DFT results

crystal  symmetry  system  method  remark  formation energy [eV per atom]  experiment
Pd(SO4)2  C2/m  -  r2SCAN+rVV10  -  -1.05  -
Mg3SnSe4  P4/mmm  -  vdW-DF  -  -1.07  -
Y8MnFe3Sc3AlO24  Cc  -  r²SCAN  -  -3.31  -
cubic PdLiIn2  Fm-3m  -  OFR2  -  -0.49  -
ilmenite-type ZnGeO3  -  -  revTPSS  doubtful: it includes the strain energy of another functional's geometry  -1.58  -
tetragonal Ca2IrZn7  P-4m2  -  r²SCAN  -  -0.28  -
tetragonal K2NbF6  P42/mnm  -  r²SCAN  -  -3.24  -
hexagonal W2Fe3Si  P63/mmc  -  r²SCAN  -  -0.15  -
matlockite-type PbFI  -  -  r2SCAN+SOC  -  -1.64  -
Bi2O2Te  I4/mmm  -  r²SCAN  -  -0.95  -
hexagonal NdAgSn  P63mc  -  r2SCAN+rVV10  -  -0.71  -
monoclinic BaCuTaS4  P21/m  -  r2SCAN+rVV10  -  -1.33  -
tetragonal AuAlTe2  I-42d  -  MACE-MPA-0 (machine-learned potential)  -  -0.32  -
Fe2CoNi2Ir7  Cmmm  1 + 1 superlattice  r²SCAN  doubtful  -0.02  -
monoclinic K3CmAs2S8  C2/c  -  r2SCAN+rVV10  -  -1.06  -
rhombohedral Ba2Pd6GaAs  R-3m  -  PET-MAD-S 1.6 (machine-learned potential)  -  -0.71  -
tetragonal CuHg2GaS4  I-42m  -  LAK  doubtful: it includes the strain energy of another functional's geometry  -0.41  -
tetragonal CaCl2  P42/mnm  -  r2SCAN+rVV10  -  -2.79  CaCl2 (hydrophilite, Pnnm): formation enthalpy -795.8 kJ/mol, or -2.749 eV/atom (298.15 K)
rhombohedral LuZnGaO4  R3m  -  r2SCAN0  -  -2.64  -
cubic ordered ZnTe0.25S0.75  P-43m  -  HSE06  -  -0.83  -
monoclinic Li2NiPbO4  P2/m  -  PBEsol  -  -1.25  -
tetragonal CaSnSe2  I41/amd  -  HSE06  -  -1.29  -
orthorhombic Sc2Mo3Ge4  Pnma  -  r²SCAN  -  -0.57  -
Au3Rh  Pm-3m  -  HSE06  -  0.20  -
YC  P63/mmc  -  SOGGA11  -  0.11  -
rhombohedral Mn2Sb3  R-3c  -  HSE06  doubtful: it includes the strain energy of another functional's geometry  0.23  -
monoclinic Ba3CaLa2Cu6O13  Cm  -  r²SCAN  -  -2.07  -
triclinic KAg2MnBr8  P-1  -  r2SCAN+U+rVV10  -  -0.75  -
Hf3Zr3S2Se10  Cm  -  r2SCAN+D3(BJ)  -  -1.62  -
Hf3CB2  I4/mmm  -  r²SCAN  -  -0.68  -
orthorhombic La2Ni2ZnGa3  Cmmm  -  r²SCAN  -  -0.61  -
tetragonal CaYMg  P4/nmm  -  r²SCAN  -  -0.05  -